Computed values

crystal, space group, case, theory, remark, work function [eV]
Pr3Tl5, Cmcm, "(110) surface, ending in Tl over Tl and 2 Pr", r²SCAN, -, 3.50
SrPdAs, P63/mmc, "(0001) surface, ending in half a plane of Sr over PdAs", r²SCAN, -, 1.46
orthorhombic FeMnSc (011) surface, "Imma, No. 74", "outermost layer Sc, subsurface Mn2Fe", r²SCAN, -, 2.52
cubic CuMg2Zn3 (210) surface, "P4332, No. 212", -, r²SCAN, -, 4.04
cubic MnRu (110) surface, "Pm-3m, No. 221", "outermost layer MnRu, subsurface MnRu", r²SCAN, -, 4.40
Mg2ZnGa4, I4/mmm, (101) surface, r²SCAN, -, 4.37
hexagonal Ge6Ni6V (10-11) surface, "P6/mmm, No. 191", film thickness 7.5 Å, GGA-PBEsol, -, 4.79
tetragonal Ge2Ni2U (001) surface, "I4/mmm, No. 139", "outermost layer U, subsurface Ge", r²SCAN, -, 2.75
orthorhombic PdY3 (100) surface, "Pnma, No. 62", "outermost layer 2 Y, subsurface Pd", r²SCAN, -, 2.76
monoclinic ordered NiGe0.75Si0.25 (012) surface, "P21/m, No. 11", NSP calculation, r²SCAN, -, 4.74
Pt3Se4Te2, -, "vanadium atom occupying a Pt lattice site (next to 3 Se and 3 Te) in a sheet, substitution level 1/9", LDA, doubtful, 4.95
rhombohedral Bi4In3LiZn (11-20) surface, "R3m, No. 160", -, r²SCAN+rVV10, -, 4.29